Simulation summary

[mBEEF] Co2Cu5Pt2 in Imm2 (remark: doubtful: it includes the strain energy of another functional's geometry): energy of mixing from Co4Cu5 and Pt4Cu5 in the I4/mmm structure = -60.63 meV/atom